PdCo₂PtGe₂ [P3m1] by PBEsol+DMFT → electronic heat capacity coefficient γ 13.932 mJ/(mol K²)
Na3CePa2Se6 [C2/m] by r2SCAN+rVV10 → energy above hull 39 meV/atom, cohesive energy 4.77 eV/atom, states at Fermi level 0.31 per eV per atom, unenhanced Sommerfeld coefficient 8.8 mJ/(mol K²), density 6.03 g/cm³, formation energy with spin-orbit coupling -1.622 eV/atom